Task: estimate the mBEEF result for ordered ScAs₀.₂₅P₀.₂₅Sb₀.₅ (P4/mmm, no. 123) (remark: doubtful: it includes the strain energy of another functional's geometry).
Answer: mixing energy relative to Sc₂AsSb and Sc₂PSb in the P4/mmm structure 2.263 meV per atom